Task: estimate the r²SCAN result for CdZn4Se4S (space group Imm2).
Answer: energy of formation -0.85 eV/atom

Task: estimate the r2SCAN+rVV10 with HSE06 band edges result for I41/amd ZrSiO4(100) on R-3m CuInO2(01-12).
Answer: valence offset (film less substrate) -2.32 eV and conduction offset (film less substrate) 2.48 eV

Task: estimate the HSE06 + spin-orbit coupling result for conduction electrons in AgCuIn2Te2Se2 (space group C2, no. 5).
Answer: highest power factor over relaxation time (300 K) 1.1 ×10¹⁰ W/(m K² s), highest power factor over relaxation time (600 K) 2.9 ×10¹⁰ W/(m K² s) and highest power factor over relaxation time (900 K) 6.5 ×10¹⁰ W/(m K² s)

Task: estimate the r²SCAN result for intermetallic YMg2Au4Zn (space group R-3m, no. 166).
Answer: nearest neighbours (Au–Zn) 2.68 Å, nearest neighbours (Mg–Au) 2.75 Å and nearest neighbours (Y–Au) 3.04 Å

Task: estimate the r2SCAN+rVV10 result for a RuSi(110)/cubic LaAlO3(110) stack.
Answer: work of separation 1.67 J/m², shortest distance across 1.68 Å and interface dipole 1.55 eV

Task: estimate the PET-OMat-S (machine-learned potential) result for chalcopyrite silver aluminum sulfide (space group I-42d, no. 122).
Answer: lowest optical phonon at the zone centre (negative if imaginary) 35.30 cm⁻¹

Q: What does r²SCAN give for intermetallic Sr2Ca6PtAg (space group Fm-3m, no. 225)?
A: The energy of formation is -0.29 eV/atom.

Task: estimate the HSE06 result for UHfTe4 (uranium hafnium telluride) (space group P2/m, no. 10).
Answer: calculated band gap 0.82 eV